DFT results

LaY₃Al₈ (No. 156) was studied in r2SCAN, where its electrons per atom (filled shells, Al 3p) equals 2.2 and its band centre from the Fermi level (filled shells, Al 3p) equals -3.00 eV.
C₁₆H₁₃BrO₂S (No. 2) was studied in r2SCAN+rVV10, where its electrons per atom (filled shells, C 2p) equals 2.8, its band centre from the valence band top (filled shells, C 2p) equals -5.06 eV, its electrons per atom (filled shells, H 1s) equals 0.7, its band centre from the valence band top (filled shells, H 1s) equals -5.83 eV, its electrons per atom (filled shells, O 2p) equals 4.5 and its band centre from the valence band top (filled shells, O 2p) equals -4.21 eV.
Pt3Bi2Sb2 (P21/c) was studied in r2SCAN, where its electrons per atom (filled shells, Sb 5s) equals 1.7, its band centre from the Fermi level (filled shells, Sb 5s) equals -9.72 eV, its electrons per atom (filled shells, Sb 5p) equals 3.2 and its band centre from the Fermi level (filled shells, Sb 5p) equals -3.82 eV.
C₁₄H₁₁Br₂Cu₂N₅ (No. 2) was studied in r2SCAN+rVV10, where its electrons per atom (filled shells, H 1s) equals 0.6, its band centre from the valence band top (filled shells, H 1s) equals -7.58 eV, its electrons per atom (filled shells, Br 4p) equals 5.6 and its band centre from the valence band top (filled shells, Br 4p) equals -3.55 eV.